Formula  Symmetry  System  Functional  Remark  Result
Ba5Bi2OSe  P4/mmm  -  r2SCAN+rVV10  -  elastic constant C<sub>11</sub> 70.5 GPa; elastic constant C<sub>12</sub> 20.3 GPa; elastic constant C<sub>13</sub> 19.6 GPa; elastic constant C<sub>33</sub> 69.0 GPa; elastic constant C<sub>44</sub> 17.5 GPa; elastic constant C<sub>66</sub> 24.2 GPa
normal spinel dimagnesium titanate  -  lithium dopant on a magnesium site  r2SCAN with HSE06 band edges  further charges may be stable  ε(0/-) − E<sub>v</sub> 1.31 eV; E<sub>c</sub> − ε(0/-) 4.99 eV
dicesium uranium hexabromide  Fm-3m  -  r2SCAN+U  -  300 K effective density of valence-band states N<sub>V</sub> 1.5e+20 cm^-3; splitting between the top valence band and the next same-spin band 0.00 eV; absolute energy difference between the majority- and minority-spin VBMs 0.90 eV
Cu<sub>4</sub>Y<sub>3</sub>Si<sub>2</sub>  C2/m  -  r²SCAN  -  C<sub>abs</sub>/V of a small sphere in water (400–700 nm) 28 μm²/μm³; C<sub>abs</sub>/V of a small sphere in water (700–1350 nm) 4.4 μm²/μm³
ordered Ga<sub>0.5</sub>Al<sub>0.5</sub>P  P-4m2  (001) surface, half a plane of Ga termination above P, from the bulk band edges  r²SCAN  -  surface electron affinity χ 3.48 eV
cubic CuBr(110) on cubic Si(100), lattice match 4  -  -  r2SCAN+rVV10  -  work of separation per unit area 1.04 J/m^2; minimum interfacial distance 2.20 Å; interface dipole -0.0513 eV
Ru<sub>3</sub>BiO<sub>9</sub>  R-3  -  r2SCAN+rVV10  -  exfoliation energy 23.3 meV Å⁻²
ScTl<sub>2</sub>CsCl<sub>6</sub>  R-3  -  r2SCAN+rVV10  -  energy above the hull (EAH) 59 meV per atom; E<sub>coh</sub> 3.72 eV atom⁻¹; theoretical density 4.07 g/cm^3; energy of formation including the spin-orbit interaction -1.929 eV atom⁻¹
Sc<sub>3</sub>BiTe<sub>2</sub>  I4/mmm  -  r²SCAN  -  plasma frequency 4.3 eV; rms Fermi velocity 0.54 ×10⁶ m/s; Fermi-level density of states g(E<sub>F</sub>) summed over spin 0.64 per eV per atom; dimensionless electron–phonon coupling (EPC) strength λ 0.56; transport EPC parameter 0.81; phonon energy ħω where cumulative λ<sub>tr</sub>(ω) reaches λ<sub>tr</sub>/2 11 meV
Ga<sub>2</sub>In<sub>2</sub>Ca<sub>3</sub>  C2/m  -  r²SCAN  -  indium 5s occupation number per atom 1.4; mean energy of the filled indium 5s states measured from the Fermi level -5.26 eV; indium 5p occupation number per atom 2.8; mean energy of the filled indium 5p states measured from the Fermi level -1.60 eV; gallium 4s occupation number per atom 1.1; mean energy of the filled gallium 4s states measured from the Fermi level -6.64 eV
SnGa<sub>2</sub>Pd<sub>8</sub>  C2/m  -  r²SCAN  -  real part ε<sub>1</sub> of the complex permittivity for 633 nm light -6.4; imaginary part of the dielectric function at 633 nm 16
Ba2SiAsP  Pmmn  -  r2SCAN+rVV10  -  unscreened intraband plasma energy 2.89 eV; lowest principal unscreened plasma frequency 0.64 eV; lowest bulk plasmon energy 10.81 eV; absorptance averaged over the solar spectrum in the opaque limit 59 %; daylight transmission at 10 nm thickness 56 %; width of the energy range where the principal components of Re ε differ in sign 1.33 eV
V<sub>2</sub>Cu<sub>2</sub>CaO<sub>8</sub>  P2<sub>1</sub>/c  -  r2SCAN+U  -  formation enthalpy -2.10 eV atom⁻¹
Ga<sub>2</sub>Cu  I4/mcm  -  r²SCAN  -  L* (CIELAB colour) 90; CIELAB a* -3; b* -2; C*<sub>ab</sub> 4
AlZr<sub>5</sub>Sb<sub>3</sub>  P6<sub>3</sub>/mcm  -  r²SCAN  -  volume 21.2 A^3/atom
Al<sub>3</sub>ZnSc<sub>2</sub>  P6<sub>3</sub>/mmc  tin dopant on a zinc site, 1 in 6  MACE-MPA-0 (machine-learned potential)  -  ΔE<sub>sub</sub> 0.45 eV
PuBaCs<sub>2</sub>O<sub>6</sub>  Fm-3m  -  r²SCAN  -  energy above the hull (EAH) 55 meV per atom; E<sub>coh</sub> 4.68 eV atom⁻¹; theoretical density 6.26 g/cm^3; energy of formation including the spin-orbit interaction -2.386 eV atom⁻¹
manganese tetraboride  P2<sub>1</sub>/c  -  optB88-vdW  -  isotropic modulus of rigidity 232 GPa; polycrystalline elastic modulus E 539 GPa; Poisson coefficient ν in the isotropic approximation 0.160; c<sub>11</sub> 507 GPa; c<sub>12</sub> 85.3 GPa; c<sub>13</sub> 94.9 GPa
SnCdTeO<sub>6</sub>  P312  -  GGA-PBEsol  -  low-frequency dielectric constant 11.5
PdFeAs  P4/nmm  j: 0.4, double counting: fixed, bands: r2scan, kelvin: 600  r2SCAN+DMFT at 600 K with J = 0.4 eV and a fixed double counting  -  magnetic-ion share of the DMFT DOS at the gap edge where that share is smaller (0 if gapless or if a wide band sets the gap) 0.00 %
Y<sub>2</sub>GaInN<sub>4</sub>  R3m  -  HISS  -  computed VBM–CBM gap 2.29 eV
HfBa<sub>2</sub>OS<sub>3</sub>  Immm  -  DD-PBE0  -  computed minimum direct band gap 2.899 eV
CrFeCuAgO<sub>4</sub>  Pmm2  -  r2SCAN+U  -  magnetization M 0.00 μB per atom
wadeite (ZrK<sub>2</sub>Si<sub>3</sub>O<sub>9</sub>)  -  nitrogen dopant on an oxygen site, site 6h at 0.48 0.39 0.25  r2SCAN with HSE06 band edges  further charges may be stable  ε(0/-) − E<sub>v</sub> 2.75 eV; E<sub>c</sub> − ε(0/-) 3.93 eV
cubic PbTe(111)/cubic InP(111)B heterostructure, lattice match 2  -  -  r2SCAN+rVV10 with HSE06 band edges  -  valence band discontinuity ΔE<sub>v</sub> (positive if higher in PbTe) -0.280 eV; conduction band discontinuity ΔE<sub>c</sub> (positive if higher in PbTe) -1.28 eV
Bi<sub>4</sub>ScY<sub>3</sub>O<sub>12</sub>  Pm  -  HSE  -  computed minimum direct band gap 3.442 eV
CdBeO<sub>2</sub>  I-42d  at 6 GPa  PBEsol+D3(BJ)-ATM  without LO-TO splitting  highest optical phonon frequency at Γ 768 cm^-1
ZnIr<sub>4</sub>Y<sub>2</sub>Ge<sub>3</sub>  P-4m2  -  r²SCAN  -  real part ε<sub>1</sub> of the complex permittivity for 633 nm light 2.5; imaginary part of the dielectric function at 633 nm 20
BiBa<sub>2</sub>Na<sub>2</sub>Sb  P-6m2  -  r2SCAN+rVV10  -  modulus of the bismuth nuclear quadrupole coupling e²Qq/h 45.5 MHz; highest Bi NQR frequency 7.59 MHz; electric field gradient V<sub>zz</sub> at Sb 0.97 ×10²¹ V/m²; EFG asymmetry (Sb) 0.00; modulus of the antimony nuclear quadrupole coupling e²Qq/h 12.7 MHz; highest Sb NQR frequency 3.81 MHz
V<sub>2</sub>AlScO<sub>6</sub>  P1  -  r2SCAN+U and HSE06  -  frequency of the highest polar LO mode 776 cm^-1
Ag<sub>6</sub>AuPtSc<sub>4</sub>  I4mm  -  HSE  -  formation enthalpy -0.53 eV atom⁻¹
BaGe2Br6  C2/m  -  HSE  -  computed monolayer band gap 3.01 eV